According to r²SCAN, CoNi₅ (P4/mmm) has an interband imaginary permittivity ε″ at 3 eV of 11 and an interband imaginary permittivity ε″ at 5 eV of 3.7.
According to r²SCAN, LaRh₂AsP (P4/nmm) has an interband imaginary permittivity ε″ at 3 eV of 12 and an interband imaginary permittivity ε″ at 5 eV of 9.2.
According to r²SCAN, Sc₃Co₂Pt (P4/mmm) has an interband imaginary permittivity ε″ at 3 eV of 15 and an interband imaginary permittivity ε″ at 5 eV of 10.
According to r²SCAN, Pd₃Cd₂In (Cmmm) has an interband imaginary permittivity ε″ at 3 eV of 6.2 and an interband imaginary permittivity ε″ at 5 eV of 6.0.
At the r2SCAN+rVV10 level, La6Sb2Se3S (C2/m) shows an interband imaginary permittivity ε″ at 3 eV of 5.5 and an interband imaginary permittivity ε″ at 5 eV of 7.2.
At the r²SCAN level, Y₆Mg₂₃Pt (Fm3̄m) shows an interband imaginary permittivity ε″ at 3 eV of 7.8 and an interband imaginary permittivity ε″ at 5 eV of 3.0.
According to r²SCAN, HfZr₂AgN (P4/mmm) has an interband imaginary permittivity ε″ at 0.5 eV of 1.7, an interband imaginary permittivity ε″ at 0.75 eV of 13, an interband imaginary permittivity ε″ at 1 eV of 27, an interband imaginary permittivity ε″ at 1.25 eV of 22, an interband imaginary permittivity ε″ at 1.5 eV of 20 and an interband imaginary permittivity ε″ at 2 eV of 20.
At the r²SCAN level, silver selenide (Cmcm) shows an interband imaginary permittivity ε″ at 0.5 eV of 1.1, an interband imaginary permittivity ε″ at 0.75 eV of 3.7, an interband imaginary permittivity ε″ at 1 eV of 7.4, an interband imaginary permittivity ε″ at 1.25 eV of 8.8, an interband imaginary permittivity ε″ at 1.5 eV of 8.3 and an interband imaginary permittivity ε″ at 2 eV of 9.7.
At the r²SCAN level, AgZn₄Al₇ (P3̄m1) shows an interband imaginary permittivity ε″ at 0.5 eV of 227, an interband imaginary permittivity ε″ at 0.75 eV of 146, an interband imaginary permittivity ε″ at 1 eV of 65, an interband imaginary permittivity ε″ at 1.25 eV of 41, an interband imaginary permittivity ε″ at 1.5 eV of 33 and an interband imaginary permittivity ε″ at 2 eV of 28.
According to r²SCAN, CaYPt₂ (Amm2) has an interband imaginary permittivity ε″ at 3 eV of 14 and an interband imaginary permittivity ε″ at 5 eV of 6.5.
At the r²SCAN level, CoRh₂ (P3̄m1) shows an interband imaginary permittivity ε″ at 0.5 eV of 200, an interband imaginary permittivity ε″ at 0.75 eV of 118, an interband imaginary permittivity ε″ at 1 eV of 92, an interband imaginary permittivity ε″ at 1.25 eV of 64, an interband imaginary permittivity ε″ at 1.5 eV of 43 and an interband imaginary permittivity ε″ at 2 eV of 26.
At the r²SCAN level, YSc₂Ru₂ (P4/mbm) shows an interband imaginary permittivity ε″ at 0.5 eV of 27, an interband imaginary permittivity ε″ at 0.75 eV of 56, an interband imaginary permittivity ε″ at 1 eV of 45, an interband imaginary permittivity ε″ at 1.25 eV of 31, an interband imaginary permittivity ε″ at 1.5 eV of 32 and an interband imaginary permittivity ε″ at 2 eV of 22.
According to r²SCAN, Sr₂PdCu₂ (C2/c) has an interband imaginary permittivity ε″ at 3 eV of 8.3 and an interband imaginary permittivity ε″ at 5 eV of 4.1.
According to r²SCAN, LaAg₆Sn₆ (Immm) has an interband imaginary permittivity ε″ at 0.5 eV of 104, an interband imaginary permittivity ε″ at 0.75 eV of 60, an interband imaginary permittivity ε″ at 1 eV of 40, an interband imaginary permittivity ε″ at 1.25 eV of 37, an interband imaginary permittivity ε″ at 1.5 eV of 34 and an interband imaginary permittivity ε″ at 2 eV of 23.
According to r²SCAN, Ni₄SiB (Pnma) has an interband imaginary permittivity ε″ at 0.5 eV of 48, an interband imaginary permittivity ε″ at 0.75 eV of 33, an interband imaginary permittivity ε″ at 1 eV of 24, an interband imaginary permittivity ε″ at 1.25 eV of 20, an interband imaginary permittivity ε″ at 1.5 eV of 21 and an interband imaginary permittivity ε″ at 2 eV of 18.
According to r²SCAN, La₃Ga (P2₁/m) has an interband imaginary permittivity ε″ at 0.5 eV of 97, an interband imaginary permittivity ε″ at 0.75 eV of 68, an interband imaginary permittivity ε″ at 1 eV of 47, an interband imaginary permittivity ε″ at 1.25 eV of 40, an interband imaginary permittivity ε″ at 1.5 eV of 34 and an interband imaginary permittivity ε″ at 2 eV of 25.